Simulation summary

Crystal & Space group & Theory & Result \\
\hline
Ge2 In1 Pd8 & Immm & r2SCAN & absolute value of eQV_zz/h at the germanium nucleus 22.0 MHz; highest ν$_{NQR}$(Ge) 3.64 MHz \\
CaRh2GaSn & P4/nmm & r2SCAN & absolute value of eQV_zz/h at the gallium nucleus 18.7 MHz; highest ν$_{NQR}$(Ga) 9.37 MHz; electric field gradient V$_{zz}$ at Sn -6.44 ×10²¹ V/m²; asymmetry parameter η of the Sn EFG tensor 0.00 \\
As1 Li1 O6 Te1 & P-31c & r2SCAN & absolute value of eQV_zz/h at the oxygen nucleus 7.71 MHz; highest ν$_{NQR}$(O) 2.10 MHz \\
Hf1 Nb1 Sn1 & I4/mmm & r2SCAN & absolute value of eQV_zz/h at the niobium nucleus 39.3 MHz; highest ν$_{NQR}$(Nb) 6.45 MHz; electric field gradient V$_{zz}$ at Sn -3.13 ×10²¹ V/m²; asymmetry parameter η of the Sn EFG tensor 0.00 \\
Nb4BBi2 & I4/m & r2SCAN & absolute value of eQV_zz/h at the bismuth nucleus 30.8 MHz; highest ν$_{NQR}$(Bi) 5.13 MHz \\
Ti2TaSn & Cmcm & r2SCAN & absolute value of eQV_zz/h at the tantalum nucleus 995 MHz; highest ν$_{NQR}$(Ta) 213 MHz; electric field gradient V$_{zz}$ at Sn -1.54 ×10²¹ V/m²; asymmetry parameter η of the Sn EFG tensor 0.72 \\
Zr6CuAl2 & P-62m & r2SCAN & absolute value of eQV_zz/h at the aluminum nucleus 11.3 MHz; highest ν$_{NQR}$(Al) 3.38 MHz \\
YNiZnGe2 & I-4m2 & r2SCAN & absolute value of eQV_zz/h at the germanium nucleus 30.8 MHz; highest ν$_{NQR}$(Ge) 5.02 MHz \\
C$_{13}$H$_{10}$ClNO & P-1 & r²SCAN+rVV10 & absolute value of eQV_zz/h at the nitrogen nucleus 3.61 MHz; highest ν$_{NQR}$(N) 2.92 MHz; electric field gradient V$_{zz}$ at Cl 34.6 ×10²¹ V/m²; asymmetry parameter η of the Cl EFG tensor 0.14; absolute value of eQV_zz/h at the chlorine nucleus 68.3 MHz; highest ν$_{NQR}$(Cl) 34.3 MHz \\
Ba1 H2 I1 & Fmmm & r²SCAN+rVV10 & absolute value of eQV_zz/h at the iodine nucleus 85.2 MHz; highest ν$_{NQR}$(I) 25.4 MHz \\
K6 O1 Te2 & P-3m1 & r²SCAN+rVV10 & absolute value of eQV_zz/h at the oxygen nucleus 2.02 MHz; highest ν$_{NQR}$(O) 0.606 MHz; electric field gradient V$_{zz}$ at Te -1.59 ×10²¹ V/m²; asymmetry parameter η of the Te EFG tensor 0.00 \\
Ga2 Hf2 Zr1 & P4/mbm & r2SCAN & absolute value of eQV_zz/h at the zirconium nucleus 22.4 MHz; highest ν$_{NQR}$(Zr) 6.72 MHz; electric field gradient V$_{zz}$ at Ga -3.38 ×10²¹ V/m²; asymmetry parameter η of the Ga EFG tensor 0.36; absolute value of eQV_zz/h at the gallium nucleus 14.0 MHz; highest ν$_{NQR}$(Ga) 7.14 MHz \\
C$_{22}$H$_{24}$Cl$_2$Cu$_2$F$_2$N$_4$O$_{12}$ & P-1 & r²SCAN+rVV10 & absolute value of eQV_zz/h at the chlorine nucleus 0.975 MHz; highest ν$_{NQR}$(Cl) 0.488 MHz; electric field gradient V$_{zz}$ at F 27.7 ×10²¹ V/m²; asymmetry parameter η of the F EFG tensor 0.12 \\
Br2 H1 K3 & P-3m1 & r²SCAN+rVV10 & absolute value of eQV_zz/h at the bromine nucleus 17.8 MHz; highest ν$_{NQR}$(Br) 8.91 MHz \\
Au2 Hf1 Zn1 & P4/mmm & r2SCAN & absolute value of eQV_zz/h at the zinc nucleus 0.640 MHz; highest ν$_{NQR}$(Zn) 0.192 MHz \\
Ga1 Pd4 Sc1 & C2/m & r2SCAN & absolute value of eQV_zz/h at the gallium nucleus 5.97 MHz; highest ν$_{NQR}$(Ga) 3.27 MHz \\
Tc2H & P-3m1 & r2SCAN & absolute value of eQV_zz/h at the hydrogen nucleus 0.0041 MHz; highest ν$_{NQR}$(H) 0.0031 MHz \\
C$_6$H$_2$CaO$_4$S & Pbcm & r²SCAN+rVV10 & absolute value of eQV_zz/h at the hydrogen nucleus 0.202 MHz; highest ν$_{NQR}$(H) 0.154 MHz; electric field gradient V$_{zz}$ at S 15.5 ×10²¹ V/m²; asymmetry parameter η of the S EFG tensor 0.36; absolute value of eQV_zz/h at the sulfur nucleus 26.0 MHz; highest ν$_{NQR}$(S) 13.3 MHz \\
Co1 Ir3 La2 Si4 & P-4m2 & r2SCAN & absolute value of eQV_zz/h at the cobalt nucleus 18.4 MHz; highest ν$_{NQR}$(Co) 3.94 MHz \\
Br1 Cl1 O1 Sr2 & C2/m & r²SCAN+rVV10 & absolute value of eQV_zz/h at the bromine nucleus 35.7 MHz; highest ν$_{NQR}$(Br) 20.2 MHz; electric field gradient V$_{zz}$ at Cl 2.42 ×10²¹ V/m²; asymmetry parameter η of the Cl EFG tensor 0.41; absolute value of eQV_zz/h at the chlorine nucleus 4.78 MHz; highest ν$_{NQR}$(Cl) 2.46 MHz \\
Ba1 F7 Ni1 Zn1 & P2$_1$/c & r²SCAN+U & absolute value of eQV_zz/h at the zinc nucleus 9.40 MHz; highest ν$_{NQR}$(Zn) 2.70 MHz; electric field gradient V$_{zz}$ at Ni 11.8 ×10²¹ V/m²; asymmetry parameter η of the Ni EFG tensor 0.78; absolute value of eQV_zz/h at the nickel nucleus 46.2 MHz; highest ν$_{NQR}$(Ni) 25.3 MHz \\
C1 Co1 Sr1 & P2$_1$/c & r2SCAN & absolute value of eQV_zz/h at the cobalt nucleus 45.2 MHz; highest ν$_{NQR}$(Co) 8.80 MHz; electric field gradient V$_{zz}$ at C 3.16 ×10²¹ V/m²; asymmetry parameter η of the C EFG tensor 0.65 \\
Mo1 Ni6 Ti1 & Pmm2 & r2SCAN & absolute value of eQV_zz/h at the molybdenum nucleus 1.57 MHz; highest ν$_{NQR}$(Mo) 0.463 MHz \\
pyrochlore Mn$_2$In$_2$O$_7$ & - & r²SCAN+U & absolute value of eQV_zz/h at the indium nucleus 216 MHz; highest ν$_{NQR}$(In) 35.9 MHz \\